At the r2SCAN+D4 level, GaPH2Cl2 (space group Imm2) shows a conventional cell volume (Z = 2) of 237.8 Å³. At the r2SCAN level, Zn2Al3InO8 (space group R-3m) shows a conventional cell volume (hexagonal axes) of 429.3 Å³ and a number of atoms in the cell of 42. According to HSEsol, BeAl2SnN4 (space group Pmn21) has a conventional cell volume (16 atoms) of 167.5 Å³. According to r2SCAN, Sc3In2Ga (space group P4/mmm) has a conventional cell volume (Z = 1) of 126.2 Å³ and a volume per atom of 21.04 Å³.